First-principles data

r²SCAN + SOC predicts that Fe5Ni6Rh [Cmmm, no. 65] has a spin magnetization μ₀M of 1.70 T.

r²SCAN + SOC gives Ti4Mn3Ru [Pmmm, no. 47] a spin magnetization μ₀M of 0.28 T.

r²SCAN + SOC predicts that C16H20Br6N6O2Re [P-1, no. 2] has a spin magnetization μ₀M of 0.06 T.

r²SCAN + SOC predicts that Rh2PdSn [Fm-3m, no. 225] has a spin magnetization μ₀M of 0.13 T.

r²SCAN + SOC predicts that CrBO3 [R-3c] has a spin magnetization μ₀M of 0.81 T.

r²SCAN + SOC gives TaNi14In [P4/mmm, no. 123] a spin magnetization μ₀M of 0.42 T.

r²SCAN + SOC gives Ni9IrGe2 [P4/mmm, no. 123] a spin magnetization μ₀M of 0.38 T.

r²SCAN + SOC gives Co5RhPt6 [Immm, no. 71] a spin magnetization μ₀M of 0.97 T.

r²SCAN + SOC predicts that Na2Cu(CO3)(SO4) [P2_1/m, no. 11] has a spin magnetization μ₀M of 0.08 T.

r²SCAN + SOC gives LiCrGe2O6 [C2/c] a spin magnetization μ₀M of 0.31 T.

r²SCAN + SOC predicts that ScZrFeCu [F-43m, no. 216] has a spin magnetization μ₀M of 0.12 T.

r²SCAN + SOC gives MnNi15Sn4 [P4/mmm, no. 123] a spin magnetization μ₀M of 0.33 T.

r²SCAN + SOC predicts that V3Fe5 [Cmmm, no. 65] has a spin magnetization μ₀M of 0.82 T.

r²SCAN + SOC predicts that Zr4Co3Rh [R-3m, no. 166] has a spin magnetization μ₀M of 0.34 T.

r²SCAN + SOC gives Ni2Zn [P2/m, no. 10] a spin magnetization μ₀M of 0.22 T.

r²SCAN + SOC gives VNi9Zn2 [P4/mmm, no. 123] a spin magnetization μ₀M of 0.21 T.